When C₁₂H₁₄CaN₂O₈ (C2/m) is calculated with r²SCAN+rVV10, the energy above the hull (EAH) is 130 meV atom⁻¹, the cohesion energy is 5.02 eV/atom and the mass density is 1.69 g cm⁻³.
We ran r²SCAN+rVV10 on HfBaSe₂S (P4/mmm) and found that its energy above the hull (EAH) is 73 meV atom⁻¹, its cohesion energy is 5.42 eV/atom, its mass density is 6.23 g cm⁻³ and its E_form (SOC) is -1.944 eV/atom.
We ran r²SCAN+rVV10 on Ca(AsF6)2 (P-4m2) and found that its energy above the hull (EAH) is 42 meV atom⁻¹, its cohesion energy is 3.96 eV/atom and its mass density is 3.33 g cm⁻³.
When Cs3Cr2H9 (P63/mmc) is calculated with DFT-r2SCAN, the energy above the hull (EAH) is 0.0 meV atom⁻¹, the cohesion energy is 2.40 eV/atom and the mass density is 3.18 g cm⁻³.
When thallium zinc indium sulfide (TlZnInS₃) (P2₁/m) is calculated with r²SCAN+rVV10, the energy above the hull (EAH) is 75 meV atom⁻¹, the cohesion energy is 3.38 eV/atom, the mass density is 5.57 g cm⁻³ and the E_form (SOC) is -0.698 eV/atom.
We ran r²SCAN+rVV10 on NH4Br (P-43m) and found that its energy above the hull (EAH) is 0.0 meV atom⁻¹, its cohesion energy is 3.20 eV/atom and its mass density is 2.57 g cm⁻³. As measured, NH4Br (cubic, Pm-3m) has a density of 2.436 g/cm³ (single crystal, 298 K).
We ran r²SCAN+U on rubidium copper cobalt fluoride (Rb₂CuCo₃F₁₂) (P1̄) and found that its energy above the hull (EAH) is 10 meV atom⁻¹ and its mass density is 3.94 g cm⁻³.
When ScRbSiO₄ (P2₁/m) is calculated with DFT-r2SCAN, the energy above the hull (EAH) is 69 meV atom⁻¹, the cohesion energy is 6.04 eV/atom and the mass density is 3.54 g cm⁻³.
We ran DFT-r2SCAN on Ba2AgO2F (R-3m) and found that its energy above the hull (EAH) is 50 meV atom⁻¹, its cohesion energy is 4.73 eV/atom and its mass density is 5.32 g cm⁻³.
We ran DFT-r2SCAN on potassium americium oxide (K₅AmO₅) (C2/m) and found that its energy above the hull (EAH) is 13 meV atom⁻¹, its cohesion energy is 3.73 eV/atom, its mass density is 4.14 g cm⁻³ and its E_form (SOC) is -1.900 eV/atom.
When strontium gallium nitride (Sr₃Ga₂N₄) (Pnna) is calculated with DFT-r2SCAN, the energy above the hull (EAH) is 0.0 meV atom⁻¹, the cohesion energy is 4.15 eV/atom and the mass density is 5.24 g cm⁻³. When Sr3Ga2N4 (Pnna) is measured, the density is 5.204 g/cm³ (orthorhombic, X-ray density).
We ran r²SCAN+U on NiFe₅P₆O₂₄ (P1) and found that its energy above the hull (EAH) is 71 meV atom⁻¹ and its mass density is 3.54 g cm⁻³.